Tl2HgPdF6 (space group Fm-3m)
functional: r2SCAN shifted to the HSE06 gap
direct absorption coefficient at 589 nm: 0.00 per μm
theoretical maximum power conversion efficiency of a 0.5 μm thick solar cell from direct absorption: 7.6 %